Calculated properties

HSE run on monoclinic Bi₁₄O₁₆(SeO₄)₅ (C2), electrons finished: highest power factor over relaxation time (300 K) = 3.9 ×10¹⁰ W/(m K² s), highest power factor over relaxation time (600 K) = 8.5 ×10¹⁰ W/(m K² s), highest power factor over relaxation time (900 K) = 12 ×10¹⁰ W/(m K² s)
r²SCAN + SOC run on tetragonal Zn₅Al₂S₈ (I4̄m2), electrons finished: highest power factor over relaxation time (with a coefficient of at least 100 microvolt per K, 300 K) = 2.0 ×10¹⁰ W/(m K² s), highest power factor over relaxation time (with a coefficient of at least 100 microvolt per K, 600 K) = 5.7 ×10¹⁰ W/(m K² s)
r²SCAN run on hexagonal FeNi₄Rh (P6/mmm) finished: field gradient Vzz (Fe) = -3.78 ×10²¹ V/m², field gradient's asymmetry (Fe) = 0.00, field gradient Vzz (Ni) = -2.07 ×10²¹ V/m², field gradient's asymmetry (Ni) = 0.00, quadrupole coupling size (Ni) = 8.11 MHz, highest NQR line (Ni) = 4.05 MHz
r²SCAN run on KBrO3 (R3m) finished: magnetic moment = 0.0 μB/atom